At the r²SCAN+U level, Cu1 O7 Sr1 V2 in Pnma shows a mean-field ordering temperature of 3.6 K, an asymptotic Curie temperature of 3.6 K, a magnon band width of 3.4 meV, a magnon stiffness constant D of 2.9 meV Å² and an exchange stiffness A of 0.01 pJ/m.
Measurements on MgSiO3 (R-3) find a shear modulus of 132 GPa (ilmenite structure, 298 K, isotropic average), a Poisson's ratio of 0.24 (akimotoite), a C11 of 472 GPa (ilmenite, single crystal), a C12 of 168 GPa (ilmenite, single crystal) and a C13 of 70 GPa (ilmenite structure, 298 K). Measurements on MgSiO3 (phase not stated) find a Young's modulus of 90 GPa (ceramic). At the BLYP level, akimotoite (MgSiO3) in R-3 shows a polycrystalline shear modulus G of 112 GPa, an effective isotropic Young modulus Y of 278 GPa, a Poisson's ratio of a randomly oriented polycrystal of 0.244, a single-crystal elastic constant C11 of 406 GPa, a single-crystal elastic constant C12 of 134 GPa and a single-crystal elastic constant C13 of 60.9 GPa.
At the r²SCAN with HSE06 band edges level, Eu on Y's site in α-YSF in P4/nmm (in the growth that favours it most) shows a defect formation energy with EF halfway between the VBM and CBM of 0.36 eV.
At the r²SCAN+U level, the (001) surface of wolframite-type NiMoO4 in P2/c (ending in O over O, from the bulk band edges) shows a surface ionization potential of 8.21 eV.
According to r²SCAN with HSE06 band edges, a Pt₃Bi/a-Al₂O₃ stack (remark: a learned potential made the glass; doubtful) has a p-type Schottky barrier of 3.882 eV.
At the HSE06 hybrid DFT level, electron carriers in bismuth selenite in P2₁/c shows a peak τ-scaled power factor σS²/τ at room temperature of 11 ×10¹⁰ W/(m K² s).
At the r2SCAN meta-GGA level, lithia in Pnma (at 300 K) shows a cubic-to-harmonic force ratio in percent at classical thermal displacements of 17, a 4ph percentage of the scattering rate of heat-carrying modes of 18 and a percentage of lattice thermal conductivity from wave-like tunnelling of 30.
At the r2SCAN meta-GGA level, Ca2Cu6Ge5 in I4/mmm shows an absorption cross section per unit volume of a small sphere in water from 400 to 700 nm of 25 μm²/μm³ and an absorption cross section per unit volume of a small sphere in water from 700 to 1350 nm of 5.3 μm²/μm³.